Simulation summary

Formula & Symmetry & System & Functional & Remark & Result \\
\hline
MgHgS2 & Cm & - & DFT-PBEsol & - & lowest zone-centre optic mode frequency (negative when imaginary) 47.40 1/cm; ε∞ (isotropic average) 7.342; mean linear thermal expansivity at 300 K 13.76 ×10⁻⁶ K⁻¹; Gruneisen gamma at 300 K 1.202; Cp at 300 K 92.88 J/(mol K); absolute entropy at 298.15 K 139.96 J/(mol K) \\
Ca5 Ga3 & I4/mcm & - & DFT-r2SCAN & - & hull distance 6 meV per atom; energy of cohesion 2.80 eV per atom; total density of states (TDOS) at EF 0.54 per eV per atom; γ_bare 10.08 mJ/(mol K²); volumetric mass density 2.92 g cm⁻³ \\
YNi5Zn7 & Imm2 & - & r2SCAN, harmonic, at constant volume & - & CV(298 K) from r2SCAN harmonic phonons 307 J/(mol K) \\
Ag1 Cu1 Sc4 & F-43m & - & DFT-r2SCAN & - & hull distance 0.0 meV per atom; energy of cohesion 4.01 eV per atom; total density of states (TDOS) at EF 1.03 per eV per atom; γ_bare 14.64 mJ/(mol K²); volumetric mass density 4.74 g cm⁻³ \\
Au1 Hf2 Nb2 & I4/mmm & - & DFT-r2SCAN & - & hull distance 3 meV per atom; energy of cohesion 6.08 eV per atom; total density of states (TDOS) at EF 0.74 per eV per atom; γ_bare 8.70 mJ/(mol K²); volumetric mass density 12.83 g cm⁻³; heat of formation with spin-orbit effects included -0.291 eV per atom \\
S3 Se1 Sn1 Zr1 & Pmn2_1 & - & r2SCAN+rVV10 & - & vibrational entropy at 50 K 27.6 J/(mol K); vibrational entropy at 100 K 70.8 J/(mol K); vibrational entropy at 200 K 146.4 J/(mol K); vibrational entropy at 298 K 199.2 J/(mol K); vibrational entropy at 600 K 299.4 J/(mol K); vibrational entropy at 1000 K 375.0 J/(mol K) \\
TaWN2 & Cmc21 & - & DFT-PBEsol & - & lowest zone-centre optic mode frequency (negative when imaginary) 130.0 1/cm; mean linear thermal expansivity at 300 K 5.348 ×10⁻⁶ K⁻¹; Gruneisen gamma at 300 K 1.940; Cp at 300 K 79.68 J/(mol K); absolute entropy at 298.15 K 79.08 J/(mol K) \\
Ga3 Pt1 Y4 & Imm2 & - & DFT-r2SCAN & - & hull distance 20 meV per atom; energy of cohesion 4.73 eV per atom; total density of states (TDOS) at EF 0.57 per eV per atom; γ_bare 10.64 mJ/(mol K²); volumetric mass density 6.73 g cm⁻³; heat of formation with spin-orbit effects included -0.888 eV per atom \\
Au4 Bi10 Pd1 & R-3m & - & r2SCAN+rVV10 & - & hull distance 26 meV per atom; energy of cohesion 3.04 eV per atom; total density of states (TDOS) at EF 0.27 per eV per atom; γ_bare 9.4 mJ/(mol K²); volumetric mass density 11.85 g cm⁻³; heat of formation with spin-orbit effects included 0.033 eV per atom \\
a-(Al2O3)0.299(SiO2)0.494(HfO2)0.208 & - & - & r2SCAN+rVV10 & a learned potential made the glass & phonon entropy Sph (T = 300 K) 1.80 k_B per atom; zero-point energy (ZPE) 92.4 meV per atom \\
yttrium cobaltite (YCoO3) & Pnma & - & r2SCAN+U & - & 300 K volume 10.36 Å3/atom; density ρ at T = 300 K 6.28 g cm⁻³; static bulk modulus B0 219 GPa; bulk modulus K at T = 0 K 213 GPa; bulk modulus K at T = 300 K 210 GPa; Cp at 300 K 94.0 J/(mol K) \\
MgHf2Rh & P4mm & at 6 GPa & PBEsol+DMFT & - & γ 3.688 mJ/(mol K²) \\
Hf4 In1 Zr1 & C2/m & - & DFT-r2SCAN & - & hull distance 85 meV per atom; energy of cohesion 5.65 eV per atom; total density of states (TDOS) at EF 1.03 per eV per atom; γ_bare 14.64 mJ/(mol K²); volumetric mass density 11.47 g cm⁻³; heat of formation with spin-orbit effects included -0.067 eV per atom \\
BaPr2PdO5 & P4/mbm & - & DFT-r2SCAN & - & vibrational entropy at 50 K 22.5 J/(mol K); vibrational entropy at 100 K 73.8 J/(mol K); vibrational entropy at 200 K 167.4 J/(mol K); vibrational entropy at 298 K 237.6 J/(mol K); vibrational entropy at 600 K 380.7 J/(mol K); vibrational entropy at 1000 K 491.4 J/(mol K) \\
Bi1 In1 Te2 & R-3m & - & self-consistent phonons (a learned potential corrected by r2SCAN+rVV10, on DFT's structure as the potential relaxed it when warm) & - & lowest temperature of dynamical stability from SCPH with an r2SCAN-corrected MLIP 0.0 K; degree of anharmonicity σ at 300 K from SCPH with a machine-learned potential corrected to r2SCAN, neglecting zero-point vibrations 0.34; static frequency of the softest cell-doubling mode at 300 K (SCPH, r2SCAN-corrected potential) 30 1/cm; static ω(Γ) of the lowest optical branch at T = 300 K (SCPH, ML potential corrected to r2SCAN) 47 1/cm; lowest static phonon frequency in the supercell at 300 K (SCPH, r2SCAN-corrected potential) 26 1/cm; vibrational entropy at 300 K by SCPH in a potential corrected to r2SCAN 207.6 J/(mol K) \\
Al2 B2 Ru3 & Cmmm & - & PBEsol+DMFT & - & γ 8.554 mJ/(mol K²) \\